Simulation summary

Crystal	Space group	Case	Functional	Result	lab value
ZrP2O6H2	P-3m1	+1.6% biaxial strain in the (0001) plane	r2SCANh	computed lowest direct band-gap energy E_dir 5.648 eV	-
rhombohedral CsI6InRb2	R3	in the unit cell of CsRb2YI6	rev-vdW-DF2	computed lowest direct band-gap energy E_dir 1.718 eV	-
monoclinic HfS8TiZr2	C2	-	optB88-vdW	computed lowest direct band-gap energy E_dir 0.666 eV	-
rhombohedral ordered Al0.5Ga0.5N	R3m	+0.8% biaxial strain parallel to (0001)	DFT-PBEsol	computed lowest direct band-gap energy E_dir 2.458 eV	-
monoclinic ordered Sc0.5Al0.5N	C2/m	-	hybrid DFT (HSE06)	computed lowest direct band-gap energy E_dir 2.876 eV	-
orthorhombic Ir3Li3Si2SnTi3	Imm2	+0.75% biaxial strain parallel to (100)	hybrid DFT (HSE06)	computed lowest direct band-gap energy E_dir 1.883 eV; E_strain 1.766 meV per atom; average in-plane normal stress (+ tensile, − compressive) 2.693 GPa	-
Ag3CuCl4	I-42m	+3.6% biaxial strain in the (100) plane, other dimensions held	TM	computed lowest direct band-gap energy E_dir 0.346 eV	-
(010)-oriented orthorhombic N3WY surface	Ama2	21.7 Å thick film	vdW-DF-C09	computed lowest direct band-gap energy E_dir 1.611 eV	-
(010)-oriented monoclinic Pb5S2SeTe2 surface	C2/m	4.4 Å thick film	DFT-PBEsol	computed lowest direct band-gap energy E_dir 1.335 eV	-
orthorhombic O3TiZn	Cmc2_1	-	HISS	computed lowest direct band-gap energy E_dir 4.858 eV; hole effective mass mh* harmonically averaged over directions 1.560 m0	O3TiZn (R-3): band gap 3.1 eV
orthorhombic Ba5P4	Cmce	biaxially strained by +3% in the (001) plane, cell otherwise fixed	DD-r2SCANH	computed lowest direct band-gap energy E_dir 2.034 eV	-
monoclinic C2H6Mg	P2_1/c	in the unit cell of C2H6Zn	GW (G0W0@HSE06)	computed lowest direct band-gap energy E_dir 5.221 eV	-
TaIrSi	F-43m	-2.25% biaxial strain in the (001) plane, other dimensions held	DD-r2SCANH	computed lowest direct band-gap energy E_dir 1.881 eV	-
vacancy-ordered double perovskite Cl6PtRb2	-	biaxially strained by +1% in the (001) plane, cell otherwise fixed	GW (G0W0@HSE06)	computed lowest direct band-gap energy E_dir 4.860 eV	-
hexagonal F3Sc	P6_3/mmc	in the unit cell of YF3	LC-ωPBE	computed lowest direct band-gap energy E_dir 12.29 eV	-
monoclinic ordered Ba0.75Sr0.25C2	C2	[100]–[010] shear strain: +5.4%	hybrid DFT (HSE06)	computed lowest direct band-gap energy E_dir 3.582 eV; E_strain 5.589 meV per atom; shearing stress 1.456 GPa	-